DFT results

formula	space group	method	remark	result
C14H9Cu2N5S2	P-1	r2SCAN+rVV10	-	first-order pressure coefficient of the electronic gap -47.7 meV/GPa; calculated band gap volume deformation potential 0.99 eV; calculated derivative of the smallest direct gap with respect to ln V 0.92 eV; bulk modulus (K) 20.8 GPa
SrFe3(P2O7)2	P21/c	r2SCAN+U	-	first-order pressure coefficient of the electronic gap -13.6 meV/GPa; calculated band gap volume deformation potential 1.29 eV; calculated derivative of the smallest direct gap with respect to ln V 1.40 eV; logarithmic derivative of the magnetic moment with respect to volume 0.01; bulk modulus (K) 94.5 GPa
Sr₂CaWO₆	I4/m	DFT (r2SCAN)	-	first-order pressure coefficient of the electronic gap 11.0 meV/GPa; calculated band gap volume deformation potential -1.38 eV; calculated derivative of the smallest direct gap with respect to ln V -2.47 eV; bulk modulus (K) 126 GPa
Ba2GeSe2S2	P21/m	r2SCAN+rVV10	-	first-order pressure coefficient of the electronic gap -10.6 meV/GPa; calculated band gap volume deformation potential 0.36 eV; calculated derivative of the smallest direct gap with respect to ln V 0.36 eV; bulk modulus (K) 33.7 GPa
Ca₂ZnMoO₆	P2₁/c	DFT (r2SCAN)	-	first-order pressure coefficient of the electronic gap -7.7 meV/GPa; calculated band gap volume deformation potential 1.19 eV; calculated derivative of the smallest direct gap with respect to ln V 1.49 eV; bulk modulus (K) 155 GPa
Ni₅O₈	Imm2	r2SCAN+U	-	first-order pressure coefficient of the electronic gap 3.3 meV/GPa; calculated band gap volume deformation potential -0.50 eV; calculated derivative of the smallest direct gap with respect to ln V -1.16 eV; logarithmic derivative of the magnetic moment with respect to volume 1.03; bulk modulus (K) 152 GPa
MgTiN₂	Pnma	DFT (r2SCAN)	-	first-order pressure coefficient of the electronic gap -4.3 meV/GPa; calculated band gap volume deformation potential 0.74 eV; calculated derivative of the smallest direct gap with respect to ln V 0.74 eV; bulk modulus (K) 174 GPa
CsNa2Cl3·2H2O	C2/c	DFT (r2SCAN)	-	first-order pressure coefficient of the electronic gap 172 meV/GPa; calculated band gap volume deformation potential -3.54 eV; calculated derivative of the smallest direct gap with respect to ln V -3.37 eV; bulk modulus (K) 20.6 GPa
Al₂Se₅	I4/m	r2SCAN+rVV10	-	first-order pressure coefficient of the electronic gap 18.5 meV/GPa; calculated band gap volume deformation potential -0.52 eV; calculated derivative of the smallest direct gap with respect to ln V -0.93 eV; bulk modulus (K) 27.9 GPa
CaRuO4	P-1	DFT (r2SCAN)	-	first-order pressure coefficient of the electronic gap -5.6 meV/GPa; calculated band gap volume deformation potential 0.45 eV; calculated derivative of the smallest direct gap with respect to ln V 0.34 eV; logarithmic derivative of the magnetic moment with respect to volume 0.13; bulk modulus (K) 80.1 GPa
Cs2NaHoCl6	Fm-3m	r2SCAN+rVV10	4f levels left out	first-order pressure coefficient of the electronic gap -18.3 meV/GPa; calculated band gap volume deformation potential 0.46 eV; calculated derivative of the smallest direct gap with respect to ln V 0.46 eV; bulk modulus (K) 25.0 GPa
Sc₂AlCrS₆	R3	DFT (r2SCAN)	-	first-order pressure coefficient of the electronic gap 14.6 meV/GPa; calculated band gap volume deformation potential -1.35 eV; calculated derivative of the smallest direct gap with respect to ln V -0.73 eV; logarithmic derivative of the magnetic moment with respect to volume 0.37; bulk modulus (K) 92.1 GPa
YTiSbO6	P312	DFT (r2SCAN)	-	first-order pressure coefficient of the electronic gap 15.2 meV/GPa; calculated band gap volume deformation potential -2.36 eV; calculated derivative of the smallest direct gap with respect to ln V -1.60 eV; bulk modulus (K) 156 GPa
AgBiCu₂F₈	I422	DFT (r2SCAN)	-	first-order pressure coefficient of the electronic gap -40.6 meV/GPa; calculated band gap volume deformation potential 3.13 eV; calculated derivative of the smallest direct gap with respect to ln V 2.46 eV; logarithmic derivative of the magnetic moment with respect to volume 0.12; bulk modulus (K) 77.1 GPa
NaP	P2₁2₁2₁	DFT (r2SCAN)	-	first-order pressure coefficient of the electronic gap 35.9 meV/GPa; calculated band gap volume deformation potential -1.07 eV; calculated derivative of the smallest direct gap with respect to ln V -1.02 eV; bulk modulus (K) 29.9 GPa
AgHf₂TeO₈	Cmmm	DFT (r2SCAN)	-	first-order pressure coefficient of the electronic gap 15.3 meV/GPa; calculated band gap volume deformation potential -3.05 eV; calculated derivative of the smallest direct gap with respect to ln V -2.86 eV; logarithmic derivative of the magnetic moment with respect to volume -0.02; bulk modulus (K) 199 GPa
SrGe₂S₅	Fd-3m	r2SCAN+rVV10	-	first-order pressure coefficient of the electronic gap -52.0 meV/GPa; calculated band gap volume deformation potential 1.95 eV; calculated derivative of the smallest direct gap with respect to ln V 1.95 eV; bulk modulus (K) 37.5 GPa
RbSi	I41/acd	DFT (r2SCAN)	-	first-order pressure coefficient of the electronic gap 105 meV/GPa; calculated band gap volume deformation potential -1.80 eV; calculated derivative of the smallest direct gap with respect to ln V -2.08 eV; bulk modulus (K) 17.1 GPa
CaB₂S₄	Cccm	DFT (r2SCAN)	-	first-order pressure coefficient of the electronic gap -41.9 meV/GPa; calculated band gap volume deformation potential 2.14 eV; calculated derivative of the smallest direct gap with respect to ln V 2.12 eV; bulk modulus (K) 51.1 GPa
LiTlHPO₃	C2	r2SCAN+rVV10	-	first-order pressure coefficient of the electronic gap -59.6 meV/GPa; calculated band gap volume deformation potential 1.66 eV; calculated derivative of the smallest direct gap with respect to ln V 0.78 eV; bulk modulus (K) 27.9 GPa
Rb3Au3Sb2	R-3m	r2SCAN+rVV10	-	first-order pressure coefficient of the electronic gap -84.7 meV/GPa; calculated band gap volume deformation potential 1.86 eV; calculated derivative of the smallest direct gap with respect to ln V -0.11 eV; bulk modulus (K) 22.0 GPa
Cs₄Ge(P₂S₆)₂	C2/c	r2SCAN+rVV10	-	first-order pressure coefficient of the electronic gap -132 meV/GPa; calculated band gap volume deformation potential 1.66 eV; calculated derivative of the smallest direct gap with respect to ln V 1.83 eV; bulk modulus (K) 12.6 GPa
C₆H₄Ag₂N₄	P2₁/c	r2SCAN+rVV10	-	first-order pressure coefficient of the electronic gap -76.3 meV/GPa; calculated band gap volume deformation potential 1.50 eV; calculated derivative of the smallest direct gap with respect to ln V 1.43 eV; bulk modulus (K) 19.7 GPa
Ce(SO₄)₂·4H₂O	Fddd	r2SCAN+rVV10	-	first-order pressure coefficient of the electronic gap 62.8 meV/GPa; calculated band gap volume deformation potential -2.90 eV; calculated derivative of the smallest direct gap with respect to ln V -3.01 eV; bulk modulus (K) 46.2 GPa
Mg2GaVN4	Pmn21	DFT (r2SCAN)	-	first-order pressure coefficient of the electronic gap 16.5 meV/GPa; calculated band gap volume deformation potential -2.57 eV; calculated derivative of the smallest direct gap with respect to ln V -2.79 eV; bulk modulus (K) 155 GPa
La₂YScSe₆	P2₁/c	r2SCAN+rVV10	-	first-order pressure coefficient of the electronic gap -17.8 meV/GPa; calculated band gap volume deformation potential 1.11 eV; calculated derivative of the smallest direct gap with respect to ln V 1.11 eV; bulk modulus (K) 62.0 GPa
KNa₃WO₅	C2/m	DFT (r2SCAN)	-	first-order pressure coefficient of the electronic gap 4.2 meV/GPa; calculated band gap volume deformation potential -0.23 eV; calculated derivative of the smallest direct gap with respect to ln V -0.37 eV; bulk modulus (K) 54.8 GPa
CuAs₃O₈	C2/m	DFT (r2SCAN)	-	first-order pressure coefficient of the electronic gap -125 meV/GPa; calculated band gap volume deformation potential 2.64 eV; calculated derivative of the smallest direct gap with respect to ln V 2.78 eV; bulk modulus (K) 21.0 GPa
AuSb₂Xe₂F₁₂	P-1	r2SCAN+rVV10	-	first-order pressure coefficient of the electronic gap -16.9 meV/GPa; calculated band gap volume deformation potential 0.28 eV; calculated derivative of the smallest direct gap with respect to ln V 0.17 eV; logarithmic derivative of the magnetic moment with respect to volume 0.10; bulk modulus (K) 16.3 GPa
Y₃Ag₃ZrTe₈	R-3m	r2SCAN+rVV10	-	first-order pressure coefficient of the electronic gap -56.2 meV/GPa; calculated band gap volume deformation potential 2.64 eV; calculated derivative of the smallest direct gap with respect to ln V 2.30 eV; bulk modulus (K) 47.1 GPa
K2Hg(SO4)2	R-3m	DFT (r2SCAN)	-	first-order pressure coefficient of the electronic gap 64.3 meV/GPa; calculated band gap volume deformation potential -3.54 eV; calculated derivative of the smallest direct gap with respect to ln V -3.54 eV; bulk modulus (K) 55.1 GPa
SrInAlS4	Cmcm	r2SCAN+rVV10	-	first-order pressure coefficient of the electronic gap 39.9 meV/GPa; calculated band gap volume deformation potential -2.14 eV; calculated derivative of the smallest direct gap with respect to ln V -2.14 eV; bulk modulus (K) 53.8 GPa